First-principles data

Crystal; Space group; Method; Result
Cu3Ga4MgY2; P-4m2; r2SCAN meta-GGA; "distance between the nearest copper and gallium atoms 2.36 angstrom; distance between the nearest magnesium and gallium atoms 2.61 angstrom; distance between the nearest yttrium and copper atoms 3.09 angstrom"
AgAu2In; Fm-3m; r2SCAN meta-GGA; "distance between the nearest gold and silver atoms 2.88 angstrom; distance between the nearest gold and indium atoms 2.88 angstrom"
Au3Ca2Y; Cmmm; r2SCAN meta-GGA; "distance between the nearest yttrium and gold atoms 3.01 angstrom; distance between the nearest calcium and gold atoms 3.11 angstrom"
La4YAu5; P4/mmm; r2SCAN meta-GGA; "distance between the nearest yttrium and gold atoms 3.10 angstrom; distance between the nearest lanthanum and gold atoms 3.25 angstrom"
CaNbRh; P4/nmm; r2SCAN+rVV10; "distance between the nearest niobium and rhodium atoms 2.67 angstrom; distance between the nearest calcium and rhodium atoms 3.07 angstrom"
C2H3N; Cmc21; r2SCAN+rVV10; "distance between the nearest carbon and hydrogen atoms 1.09 angstrom; distance between the nearest carbon and nitrogen atoms 1.16 angstrom"
Br4Cs2I2Se; I4/mmm; r2SCAN+rVV10; "distance between the nearest selenium and bromine atoms 2.59 angstrom; closest I–I contact distance 2.92 angstrom; distance between the nearest cesium and bromine atoms 3.79 angstrom"
Pd3As2S8; P-3m1; r2SCAN+rVV10; "distance between the nearest arsenic and sulfur atoms 2.04 angstrom; distance between the nearest palladium and sulfur atoms 2.35 angstrom"
Li3S18Sb11; P1; r2SCAN+rVV10; "distance between the nearest lithium and sulfur atoms 2.43 angstrom; distance between the nearest antimony and sulfur atoms 2.43 angstrom"
Cu2Li2Se4Th; C2/m; r2SCAN meta-GGA; "distance between the nearest copper and selenium atoms 2.46 angstrom; distance between the nearest lithium and selenium atoms 2.66 angstrom; distance between the nearest thorium and selenium atoms 2.90 angstrom"
AlSe8W4; F-43m; r2SCAN meta-GGA; "distance between the nearest aluminum and selenium atoms 2.41 angstrom; distance between the nearest tungsten and selenium atoms 2.47 angstrom"
GaIr2Sr2Zn; Ibam; r2SCAN meta-GGA; "distance between the nearest iridium and gallium atoms 2.51 angstrom; distance between the nearest iridium and zinc atoms 2.57 angstrom; distance between the nearest strontium and zinc atoms 3.21 angstrom"